Simulation summary

[HSE06+SOC] GaCuCOCl₄ [P1̄, triclinic], mobile electrons: 600 K Seebeck coefficient when doped to 1e+18 carriers per cubic centimeter = -695 μV/K, 600 K Seebeck coefficient when doped to 1e+19 carriers per cubic centimeter = -497 μV/K, 600 K Seebeck coefficient when doped to 1e+20 carriers per cubic centimeter = -301 μV/K, 600 K Seebeck coefficient when doped to 1e+21 carriers per cubic centimeter = -117 μV/K
[r²SCAN+SOC] Ta3AlC2 [P63/mmc], holes (remark: The undoped crystal's own electrons and holes change the coefficient by 10 μV/K or more up to 10²⁰ per cm³ at 300 K, up to 10²¹ at 600 K and up to 10²¹ at 900 K, and the second set's often at heavier doping and lower temperature too. Those values, of which some even have their sign reversed, hang on the overlap, and on giving electrons and holes the same relaxation time. r2SCAN can close a real gap. HSE06 gives these bands no gap): 600 K Seebeck coefficient when doped to 1e+18 carriers per cubic centimeter = -14 μV/K, 600 K Seebeck coefficient when doped to 1e+19 carriers per cubic centimeter = -13 μV/K, 600 K Seebeck coefficient when doped to 1e+21 carriers per cubic centimeter = 69 μV/K
[r²SCAN+SOC] Ga(NH3)F3 [Aem2], holes (remark: The holes are so heavy that they may hop rather than move in bands, which the calculation assumes): 600 K Seebeck coefficient when doped to 1e+18 carriers per cubic centimeter = 872 μV/K, 600 K Seebeck coefficient when doped to 1e+19 carriers per cubic centimeter = 673 μV/K, 600 K Seebeck coefficient when doped to 1e+20 carriers per cubic centimeter = 475 μV/K, 600 K Seebeck coefficient when doped to 1e+21 carriers per cubic centimeter = 276 μV/K
[HSE06+SOC] SnAg₂TeSe₂ [Cmc2₁, orthorhombic], mobile electrons: 600 K Seebeck coefficient when doped to 1e+18 carriers per cubic centimeter = -285 μV/K, 600 K Seebeck coefficient when doped to 1e+19 carriers per cubic centimeter = -122 μV/K, 600 K Seebeck coefficient when doped to 1e+20 carriers per cubic centimeter = -47 μV/K
[r²SCAN+SOC] Sn₂S₃ [P2₁/m, monoclinic], mobile electrons (remark: The undoped crystal's own electrons and holes change the coefficient by 10 μV/K or more up to 10¹⁸ per cm³ at 600 K and up to 10¹⁹ at 900 K, and the second set's often at heavier doping and lower temperature too. Those values hang on the gap, and on giving electrons and holes the same relaxation time. r2SCAN usually makes a gap too narrow. HSE06 gives these bands a gap of 0.95 eV): 600 K Seebeck coefficient when doped to 1e+18 carriers per cubic centimeter = -509 μV/K, 600 K Seebeck coefficient when doped to 1e+19 carriers per cubic centimeter = -411 μV/K, 600 K Seebeck coefficient when doped to 1e+20 carriers per cubic centimeter = -227 μV/K, 600 K Seebeck coefficient when doped to 1e+21 carriers per cubic centimeter = -94 μV/K
[r²SCAN+SOC] LaSrAsTe [R3m, rhombohedral], mobile electrons (remark: The undoped crystal's own electrons and holes change the coefficient by 10 μV/K or more up to 10¹⁸ per cm³ at 900 K, and the second set's often at heavier doping and lower temperature too. Those values hang on the gap, and on giving electrons and holes the same relaxation time. r2SCAN usually makes a gap too narrow. HSE06 gives these bands a gap of 1.12 eV): 600 K Seebeck coefficient when doped to 1e+18 carriers per cubic centimeter = -588 μV/K, 600 K Seebeck coefficient when doped to 1e+19 carriers per cubic centimeter = -390 μV/K, 600 K Seebeck coefficient when doped to 1e+20 carriers per cubic centimeter = -201 μV/K, 600 K Seebeck coefficient when doped to 1e+21 carriers per cubic centimeter = -63 μV/K
[HSE06+SOC] Mo₃InSe₃ [P6₃/m, hexagonal], mobile electrons: 600 K Seebeck coefficient when doped to 1e+18 carriers per cubic centimeter = 2 μV/K, 600 K Seebeck coefficient when doped to 1e+19 carriers per cubic centimeter = 1 μV/K, 600 K Seebeck coefficient when doped to 1e+20 carriers per cubic centimeter = -7 μV/K, 600 K Seebeck coefficient when doped to 1e+21 carriers per cubic centimeter = -27 μV/K
[r²SCAN+SOC] Ca₂Ge₃O₈ [C2/m, monoclinic], valence-band holes: 600 K Seebeck coefficient when doped to 1e+18 carriers per cubic centimeter = 827 μV/K, 600 K Seebeck coefficient when doped to 1e+19 carriers per cubic centimeter = 628 μV/K, 600 K Seebeck coefficient when doped to 1e+20 carriers per cubic centimeter = 430 μV/K, 600 K Seebeck coefficient when doped to 1e+21 carriers per cubic centimeter = 230 μV/K
[r²SCAN+SOC] BaSe₂ [C2/c, monoclinic], mobile electrons (remark: The undoped crystal's own electrons and holes change the coefficient by 10 μV/K or more up to 10¹⁸ per cm³ at 900 K, and the second set's often at heavier doping and lower temperature too. Those values hang on the gap, and on giving electrons and holes the same relaxation time. r2SCAN usually makes a gap too narrow. HSE06 gives these bands a gap of 1.58 eV): 600 K Seebeck coefficient when doped to 1e+18 carriers per cubic centimeter = -710 μV/K, 600 K Seebeck coefficient when doped to 1e+19 carriers per cubic centimeter = -512 μV/K, 600 K Seebeck coefficient when doped to 1e+20 carriers per cubic centimeter = -315 μV/K, 600 K Seebeck coefficient when doped to 1e+21 carriers per cubic centimeter = -115 μV/K
[HSE06+SOC] AgP₃O₈ [C2/m, monoclinic], mobile electrons: 600 K Seebeck coefficient when doped to 1e+18 carriers per cubic centimeter = -508 μV/K, 600 K Seebeck coefficient when doped to 1e+19 carriers per cubic centimeter = -312 μV/K, 600 K Seebeck coefficient when doped to 1e+20 carriers per cubic centimeter = -135 μV/K
[r²SCAN+SOC] Ba2Ca2As2O [I4/mmm], electrons (remark: The undoped crystal's own electrons and holes change the coefficient by 10 μV/K or more up to 10¹⁸ per cm³ at 900 K, and the second set's often at heavier doping and lower temperature too. Those values hang on the gap, and on giving electrons and holes the same relaxation time. r2SCAN usually makes a gap too narrow. HSE06 gives these bands a gap of 0.97 eV): 600 K Seebeck coefficient when doped to 1e+18 carriers per cubic centimeter = -446 μV/K, 600 K Seebeck coefficient when doped to 1e+19 carriers per cubic centimeter = -254 μV/K, 600 K Seebeck coefficient when doped to 1e+20 carriers per cubic centimeter = -100 μV/K
[HSE06+SOC] ordered CdTe₀.₇₅Se₀.₂₅ [R3m, rhombohedral], valence-band holes: 600 K Seebeck coefficient when doped to 1e+18 carriers per cubic centimeter = 486 μV/K, 600 K Seebeck coefficient when doped to 1e+19 carriers per cubic centimeter = 292 μV/K, 600 K Seebeck coefficient when doped to 1e+20 carriers per cubic centimeter = 132 μV/K, 600 K Seebeck coefficient when doped to 1e+21 carriers per cubic centimeter = 61 μV/K